DFT results

According to r2SCAN with HSE06 band edges, V_Ba in barium strontium fluoride BaSr2F6 (space group I4/mmm) (remark: further charges may be stable) has a zero phonon line (electron capture at charge -1) of 5.47 eV, a relaxation energy (electron capture at charge -1) of 2.94 eV, a mean phonon energy (electron capture at charge -1) of 45 meV, a lower bound on the Huang Rhys factor (electron capture at charge -1) of 66.1, a classical barrier to nonradiative capture (electron capture at charge -1) of 0.54 eV and an emission peak if radiative (electron capture at charge -1) of 2.53 eV.
According to r2SCAN+rVV10, C2H8Cl5Hg2N (space group P21/c) has a calculated least direct gap with spin-orbit coupling of 2.94 eV.
At the r2SCAN level, Cd2Sn5Te8 (space group R-3m) shows a volume of 34 Å³/atom.
According to r2SCAN, the sodium magnesium neptunium sulfide Na3Mg2NpS6 (space group C2/m) has a bulk over shear modulus of 1.74, a longitudinal sound speed of 4.92 km/s, a transverse sound speed of 2.81 km/s, a mean sound speed of 3.12 km/s, a Debye temperature of 339 K and a minimum lattice thermal conductivity of 0.78 W/(m K).
According to r2SCAN+rVV10, Sb(SO4)2 (space group P-3m1) has a unscreened plasma energy of free electrons of 1.89 eV, a least unscreened plasma energy over polarisations of 0.35 eV, a lowest plasmon of 1.22 eV, an interband onset of 2.14 eV, a width of clear window above plasmon of 0.92 eV and a sunlight absorbed by an opaque piece of 79 %.
According to r2SCAN, the lutetium copper oxide Lu3CuO5 (space group P21/m) has a calculated least direct gap of 2.39 eV.
According to r2SCAN, the strontium magnesium silicide Sr2Mg3Si4 (space group C2/m) has a unscreened plasma energy of free electrons of 1.94 eV, a least unscreened plasma energy over polarisations of 1.41 eV, a lowest plasmon of 13.35 eV, a sunlight absorbed by an opaque piece of 56 %, a daylight through a 10 nm film of 27 % and a width of hyperbolic range of 0.00 eV.
According to HSE06, SnSiGe2 (space group Pmn21) has a calculated band gap of 0.4 eV.
According to r2SCAN+rVV10, from the Fermi surface, the potassium tantalum selenide KTa2Se4 (space group Pm) has a mean plasma frequency of 1.22 eV.
At the HSE06 level, the Ti-Ta-Sn compound Ti2TaSn (space group Cmcm) shows an energy of formation of -0.3 eV/atom.
According to r2SCAN, the zirconium iron silicide Zr3FeSi3 (space group C2/m) has a bulk modulus of 147 GPa.
According to r2SCAN with HSE06 band edges, O on P's site in wurtzite GaP (space group P63mc) has a transition level above valence band (+1/0) of 1.16 eV, a transition level below conduction band (+1/0) of 1.00 eV, a transition level above valence band (0/-1) of 1.28 eV and a transition level below conduction band (0/-1) of 0.88 eV. Experimentally, GaP (F-43m) has a defect level above the valence band of 1.453 eV (for O, donor, first electron, P site, optical threshold from valence band to 1S(A1), optical absorption threshold) and a defect level below the conduction band of 0.897 eV (for O, deep donor).